Calculated properties

## Cd4Al2AsPN8 (space group Pm)
r2SCAN results
mean distance from P to its 4 nearest neighbours: 1.672 Å
mean distance from As to its 4 nearest neighbours: 1.800 Å

## Cd2OS (space group Cm)
r2SCAN results
energy above hull: 82 meV/atom
cohesive energy: 2.94 eV/atom
density: 5.64 g/cm³

## Ga3Pd4ScCa2 (space group P-4m2)
r2SCAN results
nearest neighbours (Pd–Ga): 2.51 Å
nearest neighbours (Sc–Pd): 2.67 Å
nearest neighbours (Ca–Ga): 3.19 Å

## ScAgTe2 (space group R3m), neutral Sc-on-Ag antisite, 28-atom cell
r2SCAN+rVV10 results
computed widest gap near the Fermi level: 0.715 eV
computed gap between filled and empty levels: 0.000 eV

## ScY2CdC (space group P4/mmm)
PBEsol results
elastic constant C33: 184.2 GPa
elastic constant C44: 54.90 GPa
Poisson's ratio (Hill average): 0.218
longitudinal speed of sound in a polycrystal: 5.508 km/s
transverse speed of sound in a polycrystal: 3.309 km/s
elastic Debye temperature: 391.9 K

## Li2Zr2CoIrSn2 (space group P-4m2)
HSE06 results
computed band gap: 1.38 eV

## Bi4MnS7 (space group C2/m)
r2SCAN results
distance to the next valence band of its spin: 0.34 eV

## Fm-3m PrH2(111) on R-3m KNdTe2(0001), fit 2
r2SCAN+rVV10 results
remark: this method failed a lab check: work of separation
work of separation: 0.201 J/m²

## Heusler SnZrPd2
PET-OMATPES (a learned potential that was trained on r2SCAN), at its own relaxed structure and not DFT's results
formation energy: -0.76 eV/atom

## ordered Cs0.6Na0.4I0.6Br0.4 (space group I4/mmm)
r2SCAN+rVV10 results
energy above hull: 61 meV/atom
cohesive energy: 2.93 eV/atom
density: 3.66 g/cm³
formation energy with spin-orbit coupling: -1.732 eV/atom

## MoTeSe (space group P6_3mc)
the study of doping limits (r2SCAN+rVV10, against HSE06's band edges) results
n-type doping limit below the conduction-band bottom: -0.89 eV

## InPdSrBa (space group R3m)
r2SCAN+rVV10 results
states at the Fermi level per eV per atom of its element (Ba 5d): 0.81
states at the Fermi level per eV per atom of its element (Sr 4d): 0.60
states at the Fermi level per eV per atom of its element (Pd 4d): 0.20
states at the Fermi level per eV per atom of its element (In 5s): 0.061
states at the Fermi level per eV per atom of its element (In 5p): 1.08

## AgBaP (space group Cmcm)
r2SCAN+rVV10 results
hole mass (along c): 0.10 m_e
hole mass (along a): 0.33 m_e
hole mass (along b): 1.4 m_e

## IrPdO4 (space group P2/m)
r2SCAN results
states at the Fermi level: 0.18 per eV per atom

## Bi2SrO4 (space group I4_1)
r2SCAN results
computed least direct gap with spin-orbit coupling: 2.68 eV

## PuPbNa2F8 (space group Pmmm)
r2SCAN results
electron density of states mass: 10 m_e
effective density of conduction states at 300 K: 8.2e+20 per cm³
distance to the next conduction band of its spin: 0.26 eV
distance to the conduction bottom of the other spin: 0.93 eV
hole mass: 3.1 m_e
hole density of states mass: 4.2 m_e